SrCaN (C2/m, monoclinic) | optB86b-vdW | magnetic moment: 0.00 μB per formula unit
Na4TiO4 (Cmcm) | r2SCAN | magnetic moment: 0.00 μB per formula unit
TlIn3S5 (C2/m, monoclinic) | PBE | magnetic moment: 0.00 μB per formula unit
MgInAlO4 (P2/m, monoclinic) | r2SCAN | magnetic moment: 0.00 μB per formula unit
FeRh4AgGa2 (P4/mmm, tetragonal) | PBEsol+SOC | magnetic moment: 4.54 μB per formula unit
Ca12Al8Sb15As (Pm, monoclinic) | r2SCAN | magnetic moment: 0.00 μB per formula unit
Li4CoH6 (P4/mnc) | r2SCAN | magnetic moment: 0.00 μB per formula unit
Nb3Fe3Ni3InGa2 (Imm2, orthorhombic) | PBEsol (remark: another spin order may be lower) | magnetic moment: 4.85 μB per formula unit
Ti8C3N2 (C2/m, monoclinic) | r2SCAN | magnetic moment: 0.00 μB per formula unit
Co3Rh5 (P-4m2) | r2SCAN | magnetic moment: 11.31 μB per formula unit
KGdTe4 (P4/nbm, tetragonal) | r2SCAN (remark: other calculations of this phase find no net moment) | magnetic moment: 7.00 μB per formula unit
InSn (P6/mmm, hexagonal) | r2SCAN+rVV10 | magnetic moment: 0.00 μB per formula unit